Calculated properties

With r2SCAN + SOC, we obtain for positive charge carriers (holes) in ordered Ga0.25Al0.75As in P-43m a largest ratio of power factor to scattering time at 300 K with a thermopower of at least 100 μV/K in magnitude of 8.9 ×10¹⁰ W/(m K² s) and a largest ratio of power factor to scattering time at 600 K with a thermopower of at least 100 μV/K in magnitude of 36 ×10¹⁰ W/(m K² s).
Calculations on ZrWS5 in P21/m with r2SCAN+rVV10 yield a total magnetic moment per atom of 0.00 μ_B/atom.
With r2SCAN+U shifted to the HSE06 gap, we obtain for VO2 in I4/m a RI (long-wavelength limit) of 2.30, a high-frequency relative permittivity of 5.31, an index of refraction at 589 nm of 2.46, a Δn(λ → ∞) of 0.023, a Δn(589 nm) of 0.031 and a threshold energy for direct absorption of 1 per micrometer of 2.61 eV. Experiment gives VO2 (P21/c) a refractive index of 2.76 (at 3400 nm) and an electronic permittivity of 9.7.
With r2SCAN meta-GGA, we obtain for the (210) surface of CsSrF3 in Pm-3m (ending in SrF2 over CsF, from the bulk band edges) a surface ionization potential of 7.01 eV.
With r2SCAN with HSE06 band edges, we obtain for a F_i center in Li2HfF6 (lithium hexafluorohafnate) in P-31m a ZPL of the conduction-band-to-defect transition (initial charge state 0) of 7.09 eV, a lattice reorganization energy λ (e⁻ capture, initial q = 0) of 2.63 eV, a mean energy of the phonons coupled to electron capture by a center of charge 0 of 49 meV, a lower bound on the Huang–Rhys factor S for electron capture in charge state 0 of 53.4, a classical barrier for nonradiative electron capture in the 0 charge state of 1.89 eV and a photoluminescence peak energy for radiative recombination of a conduction-band electron with the defect in charge state 0 of 4.46 eV.
Calculations on MnFeB2 in P21/m with r2SCAN meta-GGA yield a cell volume per atom of 8.2 Å^3/atom.
With r2SCAN+rVV10, we obtain for Zr2AlSb2 in P1 a cell volume per atom of 21.7 Å^3/atom.
With r2SCAN meta-GGA, we obtain for Nb4W5 in I4/mmm a shear modulus μ of 92 GPa and a Young's modulus E of 247 GPa.
With r2SCAN+rVV10, we obtain for amorphous Ag–Ge–Te (9 at.% Ag, 28 at.% Ge and 63 at.% Te) (remark: a learned potential made the glass) a volumetric mass density of 5.874 g cm⁻³, an elastic modulus of 27.410 GPa, an average coordination number Z of 3.190, an average bond length d_avg of 2.777 Å and a ΔEf of 0.062 eV/atom.
With r2SCAN+rVV10 with HSE06 band edges, we obtain for a H_i center in Ca2BiF in P21/c (in the growth that favours it most) a defect formation energy of the +1 charge state for EF at the valence band edge of 0.91 eV, a defect formation energy of the 0 charge state for EF at the valence band edge of 1.29 eV and a defect formation energy of the -1 charge state for EF at the valence band edge of 1.76 eV.
Calculations on Zr2P4O11F6 in P21/m with HSE06 hybrid DFT yield a theoretical bandgap of 6.13 eV.
Calculations on CuNiCoSnS4 in P-421m with r2SCAN+rVV10 yield a cell volume per atom of 18.8 Å^3/atom.